When V3Ni12Al in P4/mmm is calculated with r2SCAN meta-GGA, the 3d-projected electron count per V site in the occupied bands is 3.9, the V 3d-band center vs. E_F (occupied states) is -2.91 eV, the 3d-projected electron count per Ni site in the occupied bands is 8.8, the Ni 3d-band center vs. E_F (occupied states) is -2.46 eV, the 3p-projected electron count per Al site in the occupied bands is 2.5 and the Al 3p-band center vs. E_F (occupied states) is -4.52 eV.
When C11H8AuCl2N in Cc is calculated with r²SCAN+rVV10, the 2p-projected electron count per C site in the occupied bands is 2.8, the C 2p-band center vs. VBM (occupied states) is -4.67 eV, the 3p-projected electron count per Cl site in the occupied bands is 5.5 and the Cl 3p-band center vs. VBM (occupied states) is -1.58 eV.
When Ca8Sn2Bi in C2/m is calculated with r2SCAN meta-GGA, the 6p-projected electron count per Bi site in the occupied bands is 4.9 and the Bi 6p-band center vs. E_F (occupied states) is -2.62 eV.
We ran r2SCAN meta-GGA on Ni3PtSi4 in Pmm2 and found that its 3d-projected electron count per Ni site in the occupied bands is 8.9, its Ni 3d-band center vs. E_F (occupied states) is -3.05 eV, its 5d-projected electron count per Pt site in the occupied bands is 8.9, its Pt 5d-band center vs. E_F (occupied states) is -5.41 eV, its 3p-projected electron count per Si site in the occupied bands is 2.9 and its Si 3p-band center vs. E_F (occupied states) is -5.55 eV.
When Na5CeO5 in C2/m is calculated with r2SCAN meta-GGA, the 5d-projected electron count per Ce site in the occupied bands is 1.6, the Ce 5d-band center vs. E_F (occupied states) is -2.20 eV, the 4f-projected electron count per Ce site in the occupied bands is 0.9, the Ce 4f-band center vs. E_F (occupied states) is -0.96 eV, the 2p-projected electron count per O site in the occupied bands is 5.0 and the O 2p-band center vs. E_F (occupied states) is -1.30 eV.
We ran r2SCAN meta-GGA on Zr4Fe2N in Fd-3m and found that its 4d-projected electron count per Zr site in the occupied bands is 3.0, its Zr 4d-band center vs. E_F (occupied states) is -1.97 eV, its 3d-projected electron count per Fe site in the occupied bands is 6.7, its Fe 3d-band center vs. E_F (occupied states) is -2.34 eV, its 2p-projected electron count per N site in the occupied bands is 4.1 and its N 2p-band center vs. E_F (occupied states) is -4.60 eV.
We ran r²SCAN+rVV10 on BaAuSe2 in P4mm and found that its 5p-projected electron count per Ba site in the occupied bands is 6.0, its Ba 5p-band center vs. E_F (occupied states) is -12.47 eV, its 5d-projected electron count per Au site in the occupied bands is 9.5, its Au 5d-band center vs. E_F (occupied states) is -4.00 eV, its 4p-projected electron count per Se site in the occupied bands is 5.0 and its Se 4p-band center vs. E_F (occupied states) is -2.22 eV.
When C7H15NO5 in P21 is calculated with r²SCAN+rVV10, the 2p-projected electron count per C site in the occupied bands is 2.7, the C 2p-band center vs. VBM (occupied states) is -4.85 eV, the 1s-projected electron count per H site in the occupied bands is 0.6, the H 1s-band center vs. VBM (occupied states) is -5.37 eV, the 2p-projected electron count per O site in the occupied bands is 4.8 and the O 2p-band center vs. VBM (occupied states) is -3.00 eV.
We ran r²SCAN+U on Rb3U4O12 in R-3m and found that its 2p-projected electron count per O site in the occupied bands is 4.6 and its O 2p-band center vs. VBM (occupied states) is -2.61 eV.
We ran r2SCAN meta-GGA on CaMg2MoN4 in Pmn21 and found that its 4d-projected electron count per Mo site in the occupied bands is 3.8, its Mo 4d-band center vs. VBM (occupied states) is -3.26 eV, its 2p-projected electron count per N site in the occupied bands is 4.5 and its N 2p-band center vs. VBM (occupied states) is -1.71 eV.
We ran r2SCAN meta-GGA on YMg2Ni2 in I4/mmm and found that its 4d-projected electron count per Y site in the occupied bands is 2.2, its Y 4d-band center vs. E_F (occupied states) is -2.22 eV, its 3d-projected electron count per Ni site in the occupied bands is 9.0 and its Ni 3d-band center vs. E_F (occupied states) is -1.74 eV.
When La5PtZn2 in Pbam is calculated with r2SCAN meta-GGA, the 3d-projected electron count per Zn site in the occupied bands is 9.9 and the Zn 3d-band center vs. E_F (occupied states) is -7.12 eV.